Q: What does r2SCAN meta-GGA give for H4IrSr2 (No. 139)?
A: The unit-cell volume is 216.3 Å³, the number of formula units Z is 2 and the volume per atom is 15.45 Å³.